Calculated properties

1. Ge21Se79 glass: r2SCAN+rVV10 (remark: a learned potential made the glass) vibrational entropy at 300 K 4.98 k_B per atom, zero-point vibrational energy 27.4 meV atom⁻¹
2. amorphous Co69P20Mo6B5: DFT-r2SCAN (remark: a learned potential made the glass) vibrational entropy at 300 K 3.21 k_B per atom, zero-point vibrational energy 43.9 meV atom⁻¹
3. Si0.81B0.19O0.455N0.967 glass: r2SCAN+rVV10 (remark: a learned potential made the glass) vibrational entropy at 300 K 1.27 k_B per atom, zero-point vibrational energy 115 meV atom⁻¹
4. Mn60B31P9 glass: DFT-r2SCAN (remark: a learned potential made the glass) vibrational entropy at 300 K 2.65 k_B per atom, zero-point vibrational energy 58.0 meV atom⁻¹
5. (Ta2O5)0.449(BaO)0.217(ZrO2)0.188(GeO2)0.145 glass: r2SCAN+rVV10 (remark: a learned potential made the glass) vibrational entropy at 300 K 2.54 k_B per atom, zero-point vibrational energy 69.5 meV atom⁻¹
6. (La2O3)0.527(HfO2)0.275(SiO2)0.198 glass: r2SCAN+rVV10 (remark: a learned potential made the glass) vibrational entropy at 300 K 2.85 k_B per atom, zero-point vibrational energy 59.8 meV atom⁻¹
7. amorphous Fe75Co15B10: DFT-r2SCAN (remark: a learned potential made the glass; some cells are partly ordered) vibrational entropy at 300 K 3.28 k_B per atom, zero-point vibrational energy 42.3 meV atom⁻¹
8. amorphous B67Ca33 oxide: r2SCAN+rVV10 (remark: a learned potential made the glass) vibrational entropy at 300 K 1.73 k_B per atom, zero-point vibrational energy 110 meV atom⁻¹
9. H40N30Si30 glass (density 2.188 g/cm³): r2SCAN+rVV10 (remark: a learned potential made the glass) vibrational entropy at 300 K 1.098 k_B per atom, zero-point vibrational energy 162 meV atom⁻¹
10. Si0.84B0.16O0.608N0.875 glass: r2SCAN+rVV10 (remark: a learned potential made the glass) vibrational entropy at 300 K 1.29 k_B per atom, zero-point vibrational energy 114 meV atom⁻¹
11. (Al2O3)0.426(SiO2)0.368(TiO2)0.162(La2O3)0.044 glass: r2SCAN+rVV10 (remark: a learned potential made the glass) vibrational entropy at 300 K 1.74 k_B per atom, zero-point vibrational energy 90.8 meV atom⁻¹
12. amorphous Al53La38Zr9 oxide: r2SCAN+rVV10 (remark: a learned potential made the glass) vibrational entropy at 300 K 2.29 k_B per atom, zero-point vibrational energy 73.2 meV atom⁻¹
13. amorphous Sn51Ga49 oxide: r2SCAN+rVV10 (remark: a learned potential made the glass) vibrational entropy at 300 K 2.31 k_B per atom, zero-point vibrational energy 70.2 meV atom⁻¹
14. Si0.89B0.11O1.667N0.185 glass: r2SCAN+rVV10 (remark: a learned potential made the glass; the cells have voids) vibrational entropy at 300 K 1.59 k_B per atom, zero-point vibrational energy 108 meV atom⁻¹
15. Ge46Te5S49 glass: r2SCAN+rVV10 (remark: a learned potential made the glass) vibrational entropy at 300 K 4.04 k_B per atom, zero-point vibrational energy 36.2 meV atom⁻¹
16. Si64C10N18H8 glass (at.%, density 2.535 g/cm³): r2SCAN+rVV10 (remark: a learned potential made the glass) vibrational entropy at 300 K 1.68 k_B per atom, zero-point vibrational energy 95.6 meV atom⁻¹
17. glassy Fe69Hf17B14: DFT-r2SCAN (remark: a learned potential made the glass) vibrational entropy at 300 K 3.45 k_B per atom, zero-point vibrational energy 42.0 meV atom⁻¹
18. Si0.76B0.24O1.144N0.49 glass: r2SCAN+rVV10 (remark: a learned potential made the glass) vibrational entropy at 300 K 1.47 k_B per atom, zero-point vibrational energy 113 meV atom⁻¹
19. (HfO2)0.784(Lu2O3)0.136(ZrO2)0.08 glass: r2SCAN+rVV10 (remark: a learned potential made the glass) vibrational entropy at 300 K 2.55 k_B per atom, zero-point vibrational energy 65.3 meV atom⁻¹
20. Al0.65Ca0.19B0.16O0.732N0.449 glass: r2SCAN+rVV10 (remark: a learned potential made the glass) vibrational entropy at 300 K 1.67 k_B per atom, zero-point vibrational energy 93.8 meV atom⁻¹
21. glassy Fe79Co6B8P7: DFT-r2SCAN (remark: a learned potential made the glass) vibrational entropy at 300 K 3.28 k_B per atom, zero-point vibrational energy 42.4 meV atom⁻¹
22. (HfO2)0.32(TeO2)0.68 glass: r2SCAN+rVV10 (remark: a learned potential made the glass) vibrational entropy at 300 K 2.77 k_B per atom, zero-point vibrational energy 63.6 meV atom⁻¹
23. W60Si20N20 glass (at.%): DFT-r2SCAN (remark: a learned potential made the glass) vibrational entropy at 300 K 3.38 k_B per atom, zero-point vibrational energy 48.8 meV atom⁻¹
24. Si70B13C17 glass (at.%, density 2.531 g/cm³): r2SCAN+rVV10 (remark: a learned potential made the glass) vibrational entropy at 300 K 1.94 k_B per atom, zero-point vibrational energy 78.0 meV atom⁻¹